formula, symmetry, system, functional, frequency of the lowest Γ-point optical mode (negative values denote imaginary frequencies) [cm-1]
O4TiZr, "C2, monoclinic", (001)-plane biaxial strain: -1.5%, DFT (PBEsol), 82.09
AlGeKO4, "I-4, tetragonal", -, hybrid DFT (HSE06), 104.3